Computed values

[r2SCAN] Al1 N2 Zr4 in Cmcm: coherence length ξ of the defect-free superconductor calculated with the r2SCAN functional = 1041 nm, λ_L (clean limit, r2SCAN) = 71 nm, λ⟨ω²⟩ (r2SCAN) = 439 meV², r2SCAN logarithmically averaged phonon energy ħω_log = 25.4 meV
[r²SCAN+U] Cu2 Nd2 O5 in Pbam (remark: 4f moments left out): maximum on-site magnetic moment = 0.61 μB, saturation magnetization = 0.00 T, E(lowest non-FM order) − E(FM) = -124.1 meV per magnetic atom
[r2SCAN] YW3B4 in Pmm2: optical dielectric constant (real part, 633 nm) = 9.3, ε_2 at 633 nm = 29
[r²SCAN with HSE06 band edges] Mg4 N12 P6 S1 in I-43m, O incorporated on the N sublattice, in the growth that favours it most: defect formation energy E^f for a mid-gap Fermi level = 1.38 eV
[PBEsol] Hf6HgPb2 in P-62m: calculated band gap = 0.00 eV
[r2SCAN] FeCo3 in Pmma: Fe atomic magnetic moment μ(Fe) = 2.94 μB
[r2SCAN] Mn2 N1 Zn1 in Cmcm: V_zz(Mn) = 1.72 ×10²¹ V/m², EFG asymmetry parameter η at the Mn site = 0.45, Mn NQCC (absolute value) = 13.8 MHz, position of the highest-frequency peak in the manganese NQR spectrum = 3.98 MHz, V_zz(Zn) = -4.96 ×10²¹ V/m², EFG asymmetry parameter η at the Zn site = 0.03
[DD-RSH-CAM] Cd4 Se1 Te3 in R3m, Se vacancy defect (remark: further charges may be stable): (2+/0) level relative to the valence band maximum = 1.03 eV, (2+/0) level's depth below the conduction band minimum = 0.54 eV